Task: estimate the r²SCAN result for Ca₄PtBi intermetallic [C2/c].
Answer: intensity reflection coefficient at 450 nm 36 %, intensity reflection coefficient at 550 nm 36 %, intensity reflection coefficient at 633 nm 34 % and intensity reflection coefficient at 650 nm 35 %

Task: estimate the r²SCAN result for the strontium zinc tin germanide Sr₂Zn₄SnGe₃ [P-4m2].
Answer: intensity reflection coefficient at 450 nm 55 %, intensity reflection coefficient at 550 nm 50 %, intensity reflection coefficient at 633 nm 48 % and intensity reflection coefficient at 650 nm 48 %

Task: estimate the r²SCAN result for Ti₈RhPd₃ intermetallic [P4/mmm].
Answer: intensity reflection coefficient at 450 nm 56 %, intensity reflection coefficient at 550 nm 62 %, intensity reflection coefficient at 633 nm 62 % and intensity reflection coefficient at 650 nm 62 %

Task: estimate the r²SCAN result for Y₂Pd₃AuSn₄ intermetallic [P-4m2].
Answer: intensity reflection coefficient at 450 nm 45 %, intensity reflection coefficient at 550 nm 49 %, intensity reflection coefficient at 633 nm 54 % and intensity reflection coefficient at 650 nm 56 %

Task: estimate the r²SCAN result for Ir₂Pt intermetallic [Immm].
Answer: intensity reflection coefficient at 450 nm 75 %, intensity reflection coefficient at 550 nm 75 %, intensity reflection coefficient at 633 nm 76 % and intensity reflection coefficient at 650 nm 76 %

Task: estimate the r2SCAN+rVV10 result for BaPtAuBiSb [P2₁/m].
Answer: intensity reflection coefficient at 450 nm 44 %, intensity reflection coefficient at 550 nm 42 %, intensity reflection coefficient at 633 nm 49 % and intensity reflection coefficient at 650 nm 51 %

Q: What does r²SCAN give for MgTaN2 [I41/amd]?
A: The intensity reflection coefficient at 450 nm is 20 %, the intensity reflection coefficient at 550 nm is 47 %, the intensity reflection coefficient at 633 nm is 67 % and the intensity reflection coefficient at 650 nm is 68 %.

Task: estimate the r²SCAN result for the barium ruthenium silicide BaRu₄Si₄ [P4₂/n].
Answer: intensity reflection coefficient at 450 nm 42 %, intensity reflection coefficient at 550 nm 46 %, intensity reflection coefficient at 633 nm 46 % and intensity reflection coefficient at 650 nm 45 %

Q: What does r²SCAN give for Ti4AuSiC2 [P-6m2]?
A: The intensity reflection coefficient at 450 nm is 45 %, the intensity reflection coefficient at 550 nm is 51 %, the intensity reflection coefficient at 633 nm is 48 % and the intensity reflection coefficient at 650 nm is 50 %.

Task: estimate the r²SCAN result for Ba3Pt7Sn2 [R-3m].
Answer: intensity reflection coefficient at 450 nm 47 %, intensity reflection coefficient at 550 nm 53 %, intensity reflection coefficient at 633 nm 59 % and intensity reflection coefficient at 650 nm 60 %

Q: What does r²SCAN give for La2Ni4Si3P [P4mm]?
A: The intensity reflection coefficient at 450 nm is 41 %, the intensity reflection coefficient at 550 nm is 42 %, the intensity reflection coefficient at 633 nm is 44 % and the intensity reflection coefficient at 650 nm is 44 %.

Q: What does r²SCAN give for the barium palladium tin silicide BaPdSn₂Si [I4mm]?
A: The intensity reflection coefficient at 450 nm is 56 %, the intensity reflection coefficient at 550 nm is 55 %, the intensity reflection coefficient at 633 nm is 51 % and the intensity reflection coefficient at 650 nm is 51 %.

Q: What does r²SCAN give for the dysprosium nickel phosphide DyNiP [P6₃/mmc]?
A: The intensity reflection coefficient at 450 nm is 32 %, the intensity reflection coefficient at 550 nm is 38 %, the intensity reflection coefficient at 633 nm is 54 % and the intensity reflection coefficient at 650 nm is 55 %.

Q: What does r²SCAN give for Y₄PtSe₂S [P2/m]?
A: The intensity reflection coefficient at 450 nm is 26 %, the intensity reflection coefficient at 550 nm is 27 %, the intensity reflection coefficient at 633 nm is 26 % and the intensity reflection coefficient at 650 nm is 28 %.

Q: What does r²SCAN give for ruthenium monoboride [I4₁md]?
A: The intensity reflection coefficient at 450 nm is 51 %, the intensity reflection coefficient at 550 nm is 50 %, the intensity reflection coefficient at 633 nm is 47 % and the intensity reflection coefficient at 650 nm is 47 %.

Q: What does r²SCAN give for TiCu7Al5 [Imm2]?
A: The intensity reflection coefficient at 450 nm is 56 %, the intensity reflection coefficient at 550 nm is 56 %, the intensity reflection coefficient at 633 nm is 60 % and the intensity reflection coefficient at 650 nm is 61 %.

Q: What does r²SCAN give for Y4Ge2N [I4/mmm]?
A: The intensity reflection coefficient at 450 nm is 34 %, the intensity reflection coefficient at 550 nm is 45 %, the intensity reflection coefficient at 633 nm is 42 % and the intensity reflection coefficient at 650 nm is 42 %.

Task: estimate the r²SCAN result for zirconium carbosulfide MAX phase.
Answer: intensity reflection coefficient at 450 nm 38 %, intensity reflection coefficient at 550 nm 43 %, intensity reflection coefficient at 633 nm 48 % and intensity reflection coefficient at 650 nm 49 %

Task: estimate the r²SCAN result for Rh₇Bi intermetallic [Fm-3m].
Answer: intensity reflection coefficient at 450 nm 63 %, intensity reflection coefficient at 550 nm 75 %, intensity reflection coefficient at 633 nm 73 % and intensity reflection coefficient at 650 nm 73 %

Q: What does r²SCAN give for LaYPtAu [Amm2]?
A: The intensity reflection coefficient at 450 nm is 39 %, the intensity reflection coefficient at 550 nm is 39 %, the intensity reflection coefficient at 633 nm is 50 % and the intensity reflection coefficient at 650 nm is 52 %.

Task: estimate the r²SCAN result for Sc4AuAl12 [Im-3m].
Answer: intensity reflection coefficient at 450 nm 55 %, intensity reflection coefficient at 550 nm 65 %, intensity reflection coefficient at 633 nm 65 % and intensity reflection coefficient at 650 nm 64 %

Q: What does r²SCAN give for Hf₂Nb₂Pd intermetallic [I4/mmm]?
A: The intensity reflection coefficient at 450 nm is 57 %, the intensity reflection coefficient at 550 nm is 58 %, the intensity reflection coefficient at 633 nm is 60 % and the intensity reflection coefficient at 650 nm is 60 %.

Q: What does r2SCAN+rVV10 give for SrPtBi intermetallic [I4₁md]?
A: The intensity reflection coefficient at 450 nm is 39 %, the intensity reflection coefficient at 550 nm is 41 %, the intensity reflection coefficient at 633 nm is 43 % and the intensity reflection coefficient at 650 nm is 43 %.

Task: estimate the r²SCAN result for Ca₂Mg₃Cu₄ intermetallic [C2/m].
Answer: intensity reflection coefficient at 450 nm 63 %, intensity reflection coefficient at 550 nm 77 %, intensity reflection coefficient at 633 nm 79 % and intensity reflection coefficient at 650 nm 79 %

Task: estimate the r²SCAN result for the lanthanum magnesium antimonide La₆Mg₂₃Sb [Fm-3m].
Answer: intensity reflection coefficient at 450 nm 61 %, intensity reflection coefficient at 550 nm 67 %, intensity reflection coefficient at 633 nm 68 % and intensity reflection coefficient at 650 nm 67 %

Q: What does r²SCAN give for cubic Laves phase YRh₂?
A: The intensity reflection coefficient at 450 nm is 62 %, the intensity reflection coefficient at 550 nm is 62 %, the intensity reflection coefficient at 633 nm is 68 % and the intensity reflection coefficient at 650 nm is 69 %.

Task: estimate the r²SCAN result for Zr₄CuAg intermetallic [P4/mmm].
Answer: intensity reflection coefficient at 450 nm 64 %, intensity reflection coefficient at 550 nm 56 %, intensity reflection coefficient at 633 nm 57 % and intensity reflection coefficient at 650 nm 57 %

Task: estimate the r²SCAN result for La2AgIn3 [P3m1].
Answer: intensity reflection coefficient at 450 nm 52 %, intensity reflection coefficient at 550 nm 61 %, intensity reflection coefficient at 633 nm 57 % and intensity reflection coefficient at 650 nm 57 %

Task: estimate the r²SCAN result for V₂Pt intermetallic [Fmmm].
Answer: intensity reflection coefficient at 450 nm 61 %, intensity reflection coefficient at 550 nm 61 %, intensity reflection coefficient at 633 nm 61 % and intensity reflection coefficient at 650 nm 61 %

Task: estimate the r2SCAN+rVV10 result for Sr₂AgAu₃Bi₄ intermetallic [P-4m2].
Answer: intensity reflection coefficient at 450 nm 47 %, intensity reflection coefficient at 550 nm 49 %, intensity reflection coefficient at 633 nm 51 % and intensity reflection coefficient at 650 nm 51 %

Task: estimate the r²SCAN result for V₃GeN [Cmcm].
Answer: intensity reflection coefficient at 450 nm 51 %, intensity reflection coefficient at 550 nm 57 %, intensity reflection coefficient at 633 nm 62 % and intensity reflection coefficient at 650 nm 62 %

Q: What does r²SCAN give for V₃CP [Pnma]?
A: The intensity reflection coefficient at 450 nm is 55 %, the intensity reflection coefficient at 550 nm is 57 %, the intensity reflection coefficient at 633 nm is 57 % and the intensity reflection coefficient at 650 nm is 57 %.